First-principles data

| compound | space group | method | remark | net magnetic moment [μB per formula unit] |
|---|---|---|---|---|
| Fe8Ni2InGa3 | Pm | PBEsol | another spin order may be lower | 17.05 |
| MnAuO3 | P2_1/m | HSE06 | not the ground state | 4.0 |
| Rb12BaY13SbS25 | R3 | r2SCAN | - | 0.00 |
| Pb2Mg5Se7 | R-3m | r2SCAN+rVV10 | - | 0.00 |
| Cd5Se4S | R3m | r2SCAN | - | 0.00 |
| GaAlO3 | R32 | r2SCAN | - | 0.00 |
| Zn5Re2N8 | P-4 | r2SCAN | - | 0.00 |
| Rb2UF6 | P-62m | HSE06 | another spin order may be lower | 2.00 |
| GdFeO3-type bismuth manganese trioxide | - | r2SCAN | - | 4.0 |
| Cs2Ag3HfF12 | C2 | r2SCAN | - | 0.00 |
| Ta2NbCo6Ga3 | Immm | PBEsol | another spin order may be lower | 5.92 |
| V3IrO8 | P2/m | BLYP | another spin order may be lower | 2.13 |
| Mg5B2 | Pmmm | r2SCAN | - | 0.00 |
| Li2CuO2 | C2/m | r2SCAN | - | 0.00 |
| CaNbO3 | Pnma | r2SCAN+rVV10 | - | 0.00 |
| Au3Sn2 | R-3m | r2SCAN+rVV10 | - | 0.00 |
| AgFeTi2F11 | C2/m | PBE+U | another spin order may be lower | 4.00 |
| TiSi2N4 | P-3m1 | HSE06 | - | 0.00 |
| Na2CuSiO4 | P4_2/m | r2SCAN | - | 1.00 |
| Hf2TiVSe8 | Pm | PBEsol | another spin order may be lower | 1.01 |
| Hg3Ge17 | Fd-3m | r2SCAN+rVV10 | - | 0.00 |
| V3WNi2N | Fd-3m | r2SCAN | - | 0.00 |
| Eu2H3F | P-3m1 | PBEsol+U | another spin order may be lower | 14.00 |
| Li2Co3MnO8 | C2/m | r2SCAN+U | - | 0.00 |